Formula & Symmetry & Theory & Re εr at 633 nm wavelength & ε″(633 nm) \\
\hline
cubic FeGaRhTa & F4̄3m, no. 216 & r²SCAN & 12 & 19 \\
tetragonal Ag₅Ba₂Zn₃ & P4̄m2, no. 115 & r²SCAN & -13 & 17 \\
MgPtCuIn & F-43m & r²SCAN & -7.0 & 5.6 \\
tetragonal Co₂RhSi₂ & P4/mbm, no. 127 & r²SCAN & 2.5 & 11 \\
tetragonal CrIr₂Rh₅ & I4/mmm, no. 139 & r²SCAN & -25 & 40 \\
tetragonal PdSc₄Zr & P4/mmm, no. 123 & r²SCAN & -4.4 & 14 \\
tetragonal CaGe₃Mg₄ & P4/mmm, no. 123 & r²SCAN & 21 & 16 \\
orthorhombic Co₂PdPt & Cmmm, no. 65 & r²SCAN & -11 & 27 \\
rhombohedral AlAu₄Cu₂Sb & R3̄m, no. 166 & r²SCAN & -18 & 16 \\
tetragonal CuPd₁₂Sn₃ & P4/mmm, no. 123 & r²SCAN & -8.6 & 24 \\
tetragonal Ag₃In & I4/mmm, no. 139 & r²SCAN & -19 & 9.6 \\
tetragonal Cr₃Mn & P4/mmm, no. 123 & r²SCAN & 7.3 & 15 \\